* Pd₄Co₃Fe₈Mn (P4mm): optB88-vdW density of states within about 0.4 eV of the Fermi level 1.016 states/eV per atom, spin polarisation near the Fermi level -37.88 %, largest spin moment on one atom 2.848 μB
* Mn₅MgSSe₅ (Cm): DFT-LDA (remark: not the ground state) density of states within about 0.4 eV of the Fermi level 0.451 states/eV per atom, spin polarisation near the Fermi level -21.79 %, largest spin moment on one atom 4.175 μB
* VS₂ (R-3m): DFT-LDA density of states within about 0.4 eV of the Fermi level 0.608 states/eV per atom
* Sn₄SSe₇ (P3m1), on the lattice of Pt4SSe7: optB86b-vdW density of states within about 0.4 eV of the Fermi level 0.159 states/eV per atom